Simulation summary

AuScF4 [R-3m]; revPBE; cell volume (hexagonal axes) 263.0 Å³; number of formula units Z 3
α-tungsten disilicide; rev-vdW-DF2; conventional cell volume (Z = 2) 81.66 Å³
KLiSc₂Se₄ [R3̄m, no. 166]; r2SCAN+rVV10; volume of the unit cell (hexagonal axes) 550.6 Å³; number of atoms in the cell 24
Pd5Sn [C2/m]; MS1; conventional cell volume (Z = 2) 183.8 Å³
NaSrHgBi [F-43m]; HSEsol; volume of the conventional unit cell (Z = 4) 476.3 Å³; volume per atom 29.77 Å³
ZrTa₇C₄ [P3m1, no. 156]; PBEsol; unit cell volume 167.1 Å³; number of formula units Z 1
SrLa [R3̄m, no. 166]; AM05; volume of the unit cell (hexagonal axes, 6 atoms) 252.5 Å³
SmPd₂Au₃ [Imm2, no. 44]; r²SCAN; cell volume 224.3 Å³; number of atoms in the cell 12
SnGeTe2 [Pm]; r2SCAN+rVV10; cell volume V (4 atoms) 120.5 Å³
Au3Zn5Cu3 [Cm]; PBEsol; unit cell volume (22 atoms) 305.7 Å³
Ag₂HgGeTe₄ [I4̄, no. 82]; r2SCANh; unit-cell volume (Z = 2) 514.6 Å³; volume per atom 32.16 Å³
Al₃PSb₂ [Imm2, no. 44]; PET-OMAD-S (machine-learned potential); volume of the unit cell 309.9 Å³; number of atoms in the cell 12; volume per atom 25.82 Å³
BaBi₂ [Cmcm, no. 63]; r2SCAN+rVV10; unit cell volume (Z = 4) 440.6 Å³
W₂V₂SSe₇ [P3m1, no. 156]; rVV10; volume of the unit cell 249.8 Å³; number of formula units Z 1; volume per atom 20.81 Å³
Pd₃In [Pm3̄m, no. 221]; r²SCAN; cell volume 63.96 Å³; number of formula units Z 1
2H AlCu₃ martensite; PBEsol; unit cell volume (8 atoms) 95.31 Å³
ordered Ta₀.₅Nb₀.₅N [Pmma, no. 51]; r²SCAN; cell volume V 84.97 Å³; number of atoms in the cell 8
SrAgZnAl₂ [Imm2, no. 44]; PET-MAD-S 1.6 (machine-learned potential); unit cell volume 213.7 Å³; number of atoms in the cell 10
NaSbO₂ (sodium antimonite) [Cc, no. 9]; r2SCAN+rVV10; conventional cell volume 243.0 Å³; number of atoms in the cell 16
Mg₃Ga₂Se₆ [C2, no. 5]; r²SCAN; volume of the unit cell 572.0 Å³; number of atoms in the cell 22; volume per atom 26.00 Å³
RbKCl₂ [R3̄m, no. 166]; HSE06; volume of the unit cell (hexagonal axes) 412.4 Å³; number of formula units Z 3
Ca₂Gd₂O₅ [C2/m, no. 12]; r²SCAN; unit-cell volume (Z = 4) 513.7 Å³; volume per atom 14.27 Å³
PdMn₂ [P3̄m1, no. 164]; PET-OMat-S (machine-learned potential) (remark: not the ground state); unit-cell volume (3 atoms) 43.65 Å³
chalcopyrite copper iron sulfide; r2SCAN+rVV10; unit cell volume 284.3 Å³; number of formula units Z 4; volume per atom 17.77 Å³
KNbTe2 [P-6m2]; r2SCAN+rVV10; unit-cell volume 111.4 Å³; number of atoms in the cell 4
Mg₃V₂O₈ (magnesium orthovanadate) [R3̄m, no. 166]; r²SCAN; volume of the unit cell (hexagonal axes, 39 atoms) 426.8 Å³
Ta₃Sb [Pm3̄m, no. 221]; PET-OMat-S (machine-learned potential); volume of the conventional unit cell 75.06 Å³; number of formula units Z 1
CdZn₂TeBr₄ [I4̄m2, no. 119]; r²SCAN; unit cell volume 509.3 Å³; number of formula units Z 2
FeIn₂O₄(OH) [P3m1, no. 156]; r2SCAN+rVV10; unit-cell volume (9 atoms) 101.3 Å³
CS₂ (carbon disulfide) [P4₂/mnm, no. 136]; LDA; unit cell volume (Z = 2) 138.1 Å³
2H-barium manganite [P6₃/mmc, no. 194]; r²SCAN; unit cell volume (10 atoms) 137.3 Å³
TaNbMoP₃ [R3, no. 146]; SevenNet-0 (machine-learned potential); cell volume V (hexagonal axes) 279.6 Å³; number of formula units Z 3